a-Zr₂₄.₇Nb₇.₄O₆₇.₉ / r2SCAN+rVV10 (remark: a learned potential made the glass) / vibrational entropy at 300 K: 2.26 k_B per atom / zero-point energy: 69.4 meV/atom
Cu3VSeS3 (space group R3m) / r2SCAN / vibrational entropy (50 K): 24.8 J/(mol K) / vibrational entropy (100 K): 74.4 J/(mol K) / vibrational entropy (200 K): 165.6 J/(mol K) / vibrational entropy (298 K): 232.8 J/(mol K) / vibrational entropy (600 K): 364.0 J/(mol K) / vibrational entropy (1000 K): 464.0 J/(mol K)